DFT results

1. triclinic C₁₆H₂₀CuN₁₄ [P1̄]: r2SCAN+rVV10 effective electron mass at 4° to the [101] direction 12 m_0
2. tetragonal CaTiPt₆ [P4/mmm]: PBEsol average DOS within approximately ±0.2 eV of the Fermi level 0.684 states/eV per atom
3. cubic NbO [Pm3̄m], single Nb ↔ O site swap, charge: 0: r2SCAN (remark: ends as another defect, in which an exchanged atom lies far from the site that it was given) formation energy of a close antisite pair 3.61 eV
4. orthorhombic TaIrSe₄ [Pmn2₁]: r2SCAN+rVV10 d_NN(Ta–Se) 2.45 Å, d_NN(Ir–Se) 2.49 Å
5. monoclinic CsAgZrS₃ [P2₁/m]: r2SCAN+rVV10 density 4.62 g/cm3, energy relative to competing phases -37 meV/atom, cohesive energy (E_coh) 4.61 eV atom⁻¹
6. amorphous Si-N-C (16 at.% N and 6 at.% C, balance Si, 2.216 g/cm3): r2SCAN+rVV10 (remark: a learned potential made the glass) Young's modulus of elasticity 112.586 GPa, mean bond distance 2.184 Å, formation energy relative to the pure elements 0.025 eV atom⁻¹, P -4.975 GPa
7. tetragonal La₂Cu₄Ga₃Sn [P4̄m2]: r2SCAN Sn 5p partial density of states at the Fermi level per eV per Sn atom 0.27
8. rhombohedral La₆CoIn₂Ga [R3̄]: r2SCAN La 5d PDOS per atom integrated over occupied states 2.3, La 5d-band center vs. E_F (occupied states) -1.45 eV, La 4f PDOS per atom integrated over occupied states 0.1, La 4f-band center vs. E_F (occupied states) -1.03 eV, Co 3d PDOS per atom integrated over occupied states 7.7, Co 3d-band center vs. E_F (occupied states) -2.21 eV